{"compound": "cadmium zinc sulfide CdZn₃S₄", "space_group": "P4̄3m", "system": "Cr incorporated on the Zn sublattice, at the chemical potential limit most favorable to the defect", "method": "r2SCAN with HSE06 band edges", "remark": "further charges may be stable", "formation energy ΔE_f with the Fermi level at the center of the bandgap [eV]": 0.86}
{"compound": "3C-AlN", "experiment": "AlN (P63mc): bulk modulus = 205 GPa", "method": "AFQMC", "bulk modulus B_0 [GPa]": 203}